K2BaPtO4 (I-4m2) by optB88-vdW => ΔEf -1.73 eV atom⁻¹
NbIr8(110) surface (I4/mmm), 17.4 Å slab by TASK => WF 4.92 eV
TlHoTe2 (R-3m) by r2SCAN+rVV10 => mean onsite force constant of the thallium atoms 25 N/m, mean onsite force constant of the holmium atoms 95 N/m, mean onsite force constant of the tellurium atoms 75 N/m
Ca6Sb2Te3 (C2/m) by r2SCAN+rVV10 => ΔEf -1.48 eV atom⁻¹
BaMgFe4O7 (Cc) by the RPA on the spins' coupling (on r2SCAN+U's orbitals) => E_AFM − EFM (RPA) -155 meV per magnetic atom
Ni3Cu3Zn2B (P-62m) by r2SCAN meta-GGA (remark: metallic, and in good metals electrons carry most of the heat) => bulk/shear modulus ratio 2.89, compressional wave velocity 5.31 km/s, transverse sound velocity 2.58 km/s, mean sound velocity vm 2.90 km/s, T_Debye 390 K, amorphous limit of the lattice thermal conductivity 1.2 W/mK
BaAg5(10-10) surface (P6/mmm), Ag termination above 2 Ag and, on the other side, BaAg termination above Ag by r2SCAN meta-GGA => average surface formation energy 0.69 J/m², isotropic part of the mean tensile surface stress 0.9 N/m
W5Ag (Cmmm), (001)-plane biaxial strain: -2% by HISS => density of electronic states g(E) within roughly 0.2 eV on either side of the Fermi level 0.409 states/eV per atom, ΔE vs. the undeformed cell 23.59 meV atom⁻¹, half-trace of the in-plane stress tensor (compression negative) -12.33 GPa
Mg3Nb6O11 (P-3m1), C substitutional on O, 3f (0.5, 0, 0.5), growth limit minimizing the defect's ΔHf by r2SCAN with HSE06 band edges (remark: further charges may be stable) => formation energy (charge 0, Fermi level at VBM) 2.08 eV, formation energy (charge -1, Fermi level at VBM) 2.85 eV, formation energy (charge -2, Fermi level at VBM) 3.91 eV
F-43m InSb (100)/I-42d ZnSnSb2 (100), lattice match 3 by r2SCAN+rVV10 with dielectric-dependent hybrid r2SCAN band edges (remark: not checked against measurements) => VBO (InSb relative to ZnSnSb2) -0.13 eV, CBO (InSb relative to ZnSnSb2) -0.39 eV
spinel CdIn2Se4 (Fd-3m) by r2SCAN+rVV10 => D_calc 5.91 g/cm3, energy relative to the most stable decomposition products -21 meV atom⁻¹, cohesive energy per atom 3.19 eV atom⁻¹; vs experiment: CdIn2Se4 (tetragonal pseudocubic, P-42m): density 5.54 g/cm³
Cr15Sb (Cm), middle impurity pair by DFT (PBEsol) (remark: doubtful: the cell, or its vacuum, may be too small for this result) => E_int of the pair (< 0 for attraction) -0.244 eV
Ir4In3Pb3 (P2/m), 1 + 1 superlattice by r2SCAN meta-GGA => density of electronic states g(E) within roughly 0.4 eV on either side of the Fermi level 0.418 states/eV per atom
Ti5Si3/BeTe (110) interface by r2SCAN meta-GGA => energy per unit interface area 1.28 J/m²
CoIn (P6/mmm) by DFT (PBEsol) => ΔEf 0.05 eV atom⁻¹
V12ZnSn3 (Pmmm) by r2SCAN meta-GGA => modulus of rigidity 70.0 GPa, Young's modulus E 176 GPa, lateral contraction ratio ν 0.25, D_calc 6.96 g/cm3, bulk modulus B 119 GPa, universal elastic anisotropy (AU) 0.18
DyH2I (R-3m) by r2SCAN+rVV10 => me* in the ab plane 0.99 m₀, electron mass parallel to the c-axis 2.5 m₀
LiCrGe2O6 (P2_1/c) by r2SCAN+U => O 2p PDOS per atom integrated over occupied states 5.0, DOS-weighted average of E − E_VBM over occupied O 2p states -3.39 eV
Hf2Ru6C (Fm-3m) by DFT (PBEsol) => density of electronic states g(E) within roughly 0.4 eV on either side of the Fermi level 1.016 states/eV per atom
CaPaF6 (Fm-3m) by r2SCAN meta-GGA => Pa-site μ_spin magnitude (incl. SOC) 0.75 μ_B, net spin moment with SOC 0.95 μB per formula unit
RbLiBr2 (Cmcm), holes by HSE06 + spin-orbit coupling => thermopower at room temperature for a doping level of 1e+18 cm⁻³ 653 μV K⁻¹, thermopower at room temperature for a doping level of 1e+19 cm⁻³ 456 μV K⁻¹, thermopower at room temperature for a doping level of 1e+20 cm⁻³ 266 μV K⁻¹, thermopower at room temperature for a doping level of 1e+21 cm⁻³ 95 μV K⁻¹
Cu2GaAlS4 (I-4), electrons by HSE06 + spin-orbit coupling => maximum PF/τ at room temperature 1.9 ×10¹⁰ W/(m K² s), maximum PF/τ at 600 K 9.0 ×10¹⁰ W/(m K² s), maximum PF/τ at 900 K 24 ×10¹⁰ W/(m K² s)
Ta2NiRh (I4/mmm) by r2SCAN meta-GGA => DOS at EF with SOC 0.70 per eV per atom, E_coh with spin-orbit coupling 6.53 eV atom⁻¹
Si3N4, Al migration by the interstitial mechanism, β-phase, charge +1 by HSE06 hybrid DFT (remark: this method missed its lab check) => energy barrier to migration along [0 0 1] 0.41 eV